1. CsAcMnSe3 (Cmcm, No. 63): r²SCAN+rVV10 average Bader volume per Cs atom 40.0 Å^3, average Bader volume per Mn atom 15.4 Å^3, average Bader volume per Ac atom 25.7 Å^3, average Bader volume per Se atom 42.0 Å^3
2. TaPtSe3Te (Cm), -1.2% biaxial strain in the (100) plane: r²SCAN+D3(BJ) lowest Γ-point phonon frequency excluding acoustic modes (imaginary reported as negative) 70.95 cm-1
3. CdHg4SeTe4 (Imm2, No. 44): LAK calculated Eg 0.00 eV
4. TiMo3Se2Te6 (P3m1, No. 156), antimony-on-molybdenum substitution (Sb_Mo) (site 2 of 3), 11.1% Sb substitution: LDA N(E) within ~0.4 eV of EF 0.455 states/eV per atom
5. KCuMgS2 (P2/c, No. 13): HSE06 calculated Eg 3.65 eV
6. HfNbMo4 (F-43m): r2SCAN DOS at EF with SOC 0.57 per eV per atom
7. PbZnSeTe, indium-on-lead substitution (In_Pb) in a sheet, 1/9 substitution: r²SCAN+rVV10 total spin moment per cell 1 μ_B, maximum site-projected spin moment 0.126 μ_B
8. Nb2VSi2 (P4/mbm): r2SCAN volume 15.1 Å^3/atom
9. Ni3PdN (Cmmm, No. 65): r2SCAN μ_0M_s 0.21 T, spin polarization at the Fermi level -35 %
10. YSi(111)/HgCdTe2(100) [zincblende (110)]: r²SCAN+rVV10 (remark: this method failed a lab check: work of separation) ideal work of separation (W_sep) 1.17 J/m^2
11. UV2O6 (P4_2/mnm, No. 136): r²SCAN+U total magnetic moment per atom 0.44 μB per atom
12. hexagonal C(0001)/Ba3In2O6(001): r²SCAN+rVV10 (remark: this method failed a lab check: work of separation) ideal work of separation (W_sep) 0.391 J/m^2
13. Gd3Y13O24 (P1, No. 1): r²SCAN, with HSE06's ε∞ largest squared coupling factor of the longitudinal thickness mode 0.0 %, g33,max 1.3 mV m/N, maximum energy harvesting figure of merit e31,f²/ε 0.0 GPa, k²_max (thickness-shear mode) 0.0 %
14. CrB-type NiB: r²SCAN, from the Fermi surface direction-averaged plasma frequency 5.09 eV
15. La4B2N5 (C2/m): r2SCAN elastic modulus c44 61.2 GPa, elastic modulus c55 93.6 GPa, elastic modulus c66 61.8 GPa, elastic modulus c15 -0.8 GPa, elastic modulus c25 -7.7 GPa, elastic modulus c35 19.5 GPa
16. C20H24N2O6 (P-1, No. 2): HSE06 calculated smallest direct band-gap energy Eg,dir 3.65 eV, calculated band gap including spin-orbit coupling 3.59 eV
17. FrIn(SO4)2 (C2/m, No. 12): r2SCAN electron density-of-states effective mass 0.67 m_e, 300 K effective density of conduction-band states NC 1.4e+19 per cm³, gap to the next-higher conduction band 1.90 eV, hole mass 5.7 m_e, DOS effective mass m*_DOS (holes) 6.7 m_e, effective valence band density of states (300 K) 4.3e+20 per cm³
18. C16H16N2O4Zn (P2/c, No. 13): r²SCAN+rVV10 shifted to the HSE06 gap 589 nm refractive index along an indicatrix axis inclined at 47° to a 1.74, n (λ = 589 nm, E at 22° to c) 1.76, n (E ∥ b, λ = 589 nm) 1.84
19. Sr4Nb2O9 (P6_3/m, No. 176), interchange of one Nb atom and one Sr atom, charge: 0: r2SCAN site-exchange energy for two neighboring atoms 3.42 eV
20. PNF2 (Cmc2_1, No. 36), carbon-on-nitrogen substitution (C_N): r²SCAN+rVV10 with HSE06 band edges no. of unpaired electrons for defect charge +1 0.00, no. of unpaired electrons for defect charge 0 1, no. of unpaired electrons for defect charge -1 0.00
21. Sr2CrMn2P2O2 (I4/mmm, No. 139): r2SCAN density ρ 4.76 g/cm3, decomposition energy (negative if stable) -43 meV per atom, cohesive energy of the solid 4.61 eV atom⁻¹
22. N0.5714Si0.4286 glass, selenium-on-nitrogen substitution (Se_N), mean value for the sites sampled: HSE06 (remark: this method missed its lab check in oxides; a learned potential made the glass; only 3 of 6 sites gave a value) vertical transition level (+1 → 0) relative to the valence band maximum 3.47 eV, Ec − E_vert(+1→0) 0.70 eV
23. Rb2YNp3O12 (P-1, No. 2): r²SCAN+U number of electrons in occupied 5f states per Np atom 3.5, occupied Np 5f band center relative to the valence band maximum -1.59 eV, number of electrons in occupied 2p states per O atom 4.5, occupied O 2p band center relative to the valence band maximum -2.14 eV
24. WSi2(110)/Ni2Ge(101): r²SCAN+rVV10 ideal work of separation (W_sep) 3.68 J/m^2, closest atomic contact across the interface 2.20 Å, CPD -0.533 eV